Computed values

Crystal  Symmetry  Method  Formation energy [eV per atom]
trigonal NaCdF$_3$  P$\bar{3}$1c, trigonal  r²SCAN  -2.64
rhombohedral TiNb$_3$O$_6$  R$\bar{3}$, rhombohedral  r²SCAN+U  -2.84